Simulation summary

ScPtB4 (space group Pbam) | r2SCAN meta-GGA | imaginary part of the dielectric constant due to interband transitions at 3 eV: 14 | imaginary part of the dielectric constant due to interband transitions at 5 eV: 7.9
orthorhombic Hf2Zn3Al (space group Pmm2) | r2SCAN meta-GGA | imaginary part of the dielectric constant due to interband transitions at 3 eV: 13 | imaginary part of the dielectric constant due to interband transitions at 5 eV: 12
cubic LaEuCoH6 (space group F-43m) | r2SCAN meta-GGA | imaginary part of the dielectric constant due to interband transitions at 3 eV: 3.3 | imaginary part of the dielectric constant due to interband transitions at 5 eV: 3.3
orthorhombic ScTi2Sn (space group Cmcm) | r2SCAN meta-GGA | imaginary part of the dielectric constant due to interband transitions at 3 eV: 11 | imaginary part of the dielectric constant due to interband transitions at 5 eV: 7.7
cubic ScMgPdAu (space group F-43m) | r2SCAN meta-GGA | imaginary part of the dielectric constant due to interband transitions at 3 eV: 6.1 | imaginary part of the dielectric constant due to interband transitions at 5 eV: 6.1
orthorhombic La3CuAg2 (space group Cmmm) | r2SCAN meta-GGA | imaginary part of the dielectric constant due to interband transitions at 3 eV: 7.5 | imaginary part of the dielectric constant due to interband transitions at 5 eV: 5.6
tetragonal Fe7Zn (space group I4/mmm) | r2SCAN meta-GGA | imaginary part of the dielectric constant due to interband transitions at 0.5 eV: 94 | imaginary part of the dielectric constant due to interband transitions at 0.75 eV: 56 | imaginary part of the dielectric constant due to interband transitions at 1 eV: 39 | imaginary part of the dielectric constant due to interband transitions at 1.25 eV: 23 | imaginary part of the dielectric constant due to interband transitions at 1.5 eV: 18 | imaginary part of the dielectric constant due to interband transitions at 2 eV: 16
tetragonal HfTi2PtN (space group P4/mmm) | r2SCAN meta-GGA | imaginary part of the dielectric constant due to interband transitions at 0.5 eV: 30 | imaginary part of the dielectric constant due to interband transitions at 0.75 eV: 27 | imaginary part of the dielectric constant due to interband transitions at 1 eV: 31 | imaginary part of the dielectric constant due to interband transitions at 1.25 eV: 29 | imaginary part of the dielectric constant due to interband transitions at 1.5 eV: 24 | imaginary part of the dielectric constant due to interband transitions at 2 eV: 17
ScZn11Ge (space group C2/m) | r2SCAN meta-GGA | imaginary part of the dielectric constant due to interband transitions at 3 eV: 22 | imaginary part of the dielectric constant due to interband transitions at 5 eV: 3.9
ZrPdGa (space group P-6m2) | r2SCAN meta-GGA | imaginary part of the dielectric constant due to interband transitions at 0.5 eV: 38 | imaginary part of the dielectric constant due to interband transitions at 0.75 eV: 36 | imaginary part of the dielectric constant due to interband transitions at 1 eV: 28 | imaginary part of the dielectric constant due to interband transitions at 1.25 eV: 25 | imaginary part of the dielectric constant due to interband transitions at 1.5 eV: 17 | imaginary part of the dielectric constant due to interband transitions at 2 eV: 14
Y3CuSe2 (space group C2/m) | r2SCAN meta-GGA | imaginary part of the dielectric constant due to interband transitions at 0.5 eV: 52 | imaginary part of the dielectric constant due to interband transitions at 0.75 eV: 41 | imaginary part of the dielectric constant due to interband transitions at 1 eV: 23 | imaginary part of the dielectric constant due to interband transitions at 1.25 eV: 14 | imaginary part of the dielectric constant due to interband transitions at 1.5 eV: 11 | imaginary part of the dielectric constant due to interband transitions at 2 eV: 6.7
rhombohedral SrPd2Ag (space group R-3m) | r2SCAN meta-GGA | imaginary part of the dielectric constant due to interband transitions at 3 eV: 9.6 | imaginary part of the dielectric constant due to interband transitions at 5 eV: 4.4